First-principles data

NiLa₂GeO₆ (space group C2/m, monoclinic)
functional: r2SCAN+U
distance to the next valence band of its spin: 0.15 eV

Ta₂AlYO₈ (space group P2, monoclinic)
functional: r2SCAN meta-GGA
onset of strong absorption (10 per μm): 4.870 eV
reflectance at 589 nm: 13.65 %
refractive index at 589 nm: 2.172
extinction coefficient at 589 nm: 0.000
refractive index at 193 nm: 2.299
extinction coefficient at 193 nm: 1.349

PdBaCl₄ (space group Pbcn, orthorhombic), gallium incorporated on the palladium sublattice, sublattice concentration 1/4
functional: r2SCAN+D3(BJ)-ATM
net spin moment of the cell: 1 μB
largest spin moment on one atom: 0.702 μB

strontium arsenate (Sr₃(AsO₄)₂) (space group R3̄m, rhombohedral)
functional: r2SCAN meta-GGA
mean Bader charge (Sr): 1.68 e
mean Bader charge (As): 2.80 e
mean Bader charge (O): -1.33 e

Ni₄Pt (space group I4/m, tetragonal), -3% uniaxial deformation along [110]
functional: r2SCAN meta-GGA
net moment: 0.69 μB per atom

InPt₅Pd₆ (space group Cmmm, orthorhombic)
functional: r2SCAN meta-GGA
mean Bader charge (Pd): 0.03 e
mean Bader charge (Pt): -0.23 e
mean Bader charge (In): 1.00 e

Pd₃MnMg₂ (space group C2/m, monoclinic)
functional: r2SCAN meta-GGA
calculated band gap: 0.00 eV

Ti₄YN₆ (130) (space group Cmcm, orthorhombic), outermost layer half a layer of YN, subsurface N
functional: r2SCAN meta-GGA
surface energy: 1.39 J/m²

aluminum niobate (AlNbO₄) (space group P2/c, monoclinic), at a temperature of 600 K
functional: r2SCAN meta-GGA
frequency below which heat is carried in 100 nm grains (50%): 131 cm-1
frequency below which heat is carried in 100 nm grains (90%): 435 cm-1

Ti₅Mg (space group P6̄m2, hexagonal), P = 10 GPa
functional: r2SCAN meta-GGA
lowest optical phonon at the zone centre (negative if imaginary): 44.82 cm⁻¹

Al₂ZnCu₄Hf (space group R3̄m, rhombohedral)
functional: r2SCAN meta-GGA
permittivity at 633 nm (ε1): -4.1
permittivity at 633 nm (ε2): 18

GaMg₂SbN₄ (space group I4̄2m, tetragonal), temperature: 300
functional: r2SCAN meta-GGA
lattice thermal conductivity along c at 300 K by the Boltzmann equation in r2SCAN: 66.96 W/(m K)

RhGa₂ScO₆ (100) (space group P2₁/m, monoclinic)
functional: r2SCAN meta-GGA
surface ionization energy: 5.19 eV

C₈H₇NO₄S (space group P1̄, triclinic)
functional: r2SCAN+rVV10
mean electron mass: 5.60 electron masses

AuPt₄ (space group C2/m, monoclinic)
functional: WC
calculated band gap: 0.00 eV

CdNa₆Cl₈ (space group Fm3̄m, cubic), magnesium incorporated on the sodium sublattice, under the most favorable growth conditions for the defect
functional: r2SCAN with HSE06 band edges
remark: further charges may be stable
formation energy with Fermi level in mid gap: -0.14 eV

CrTmS₃ (space group P6₃22, hexagonal)
functional: r2SCAN, without spin-orbit coupling, averaged at 300 K, over all directions
mean hole mass: 2.87 mₑ

C₁₂H₁₆N₂OS (space group P1̄, triclinic)
functional: r2SCAN+rVV10
electron mass (at 4° from b): 1.8 m_e
electron mass (at 22° from [101]): 11 m_e
electron mass (at 7° from [10−1]): 38 m_e

SrNi₂FeP₃O₁₂ (space group Imma, orthorhombic)
functional: r2SCAN+U
highest phonon frequency: 1178 cm-1
highest longitudinal phonon frequency at gamma: 1172 cm-1
mean phonon frequency: 472 cm-1
Debye temperature of the mean phonon frequency: 905 K
widest phonon gap: 196 cm-1
zero point energy: 87.8 meV/atom

Tc₂CsF₁₁ (space group Ibam, orthorhombic)
functional: r2SCAN meta-GGA
mean Bader charge (Cs): 0.97 e
mean Bader charge (Tc): 2.72 e
mean Bader charge (F): -0.58 e

Mg7Zn2 (space group P-3m1)
functional: r2SCAN meta-GGA
mean Bader basin volume (Zn): 42.4 Å³

Ca6Al2N (space group C2/m)
functional: r2SCAN meta-GGA
volume: 27.7 Å³ per atom

Mo on AlGaSb₂(110)
functional: r2SCAN with HSE06 band edges
remark: this method failed a lab check: a barrier's change between two contacts on one III–V crystal; this method failed a lab check: a barrier's change between two nitrides or other such compounds on Si or Ge
electron barrier: 0.31 eV
hole barrier: 0.54 eV

Rb3AuGe4 (space group Pmmn), As on Ge's site, site 4f at 0.55 0.25 0.56, in the growth that favours it most
functional: r2SCAN with HSE06 band edges
remark: further charges may be stable
formation energy with Fermi level in mid gap: 0.40 eV

Ba2Sr3InGa5 (space group P-6m2)
functional: r2SCAN meta-GGA
mean Bader basin volume (Ba): 31.6 Å³
mean Bader basin volume (Sr): 21.9 Å³
mean Bader basin volume (In): 59.4 Å³
mean Bader basin volume (Ga): 27.0 Å³

orthorhombic bismuth tantalate, zirconium incorporated on the tantalum sublattice
functional: r2SCAN, against HSE06's band edges
defect's donor level, below the conduction-band bottom: 3.67 eV
defect's deepest level, from the nearer band edge: 0.78 eV
defect's acceptor level, above the valence-band top: 0.78 eV

Heusler MnFe₂Ge
functional: r2SCAN meta-GGA
colour CIELAB (L*): 79
colour CIELAB (a*): 0.00
colour CIELAB (b*): 3
colour CIELAB (C*): 3

Cs2WBr4F2 (space group C2/m)
functional: r2SCAN+U+rVV10
energy of formation: -1.88 eV per atom

Mg5Ag (space group P4/mmm)
functional: r2SCAN meta-GGA
volume: 21.0 Å³ per atom

Cu₆Ge (space group R3̄, rhombohedral)
functional: r2SCAN meta-GGA
net moment: 0.00 μB per atom

Ga₂BN₂P (space group Imm2, orthorhombic), -1% uniaxial deformation along [001]
functional: HSE06 hybrid DFT
calculated band gap: 2.28 eV

BaCd₂P₂O₈ (space group R3̄, rhombohedral)
functional: r2SCAN meta-GGA
distance to the next valence band: 0.00 eV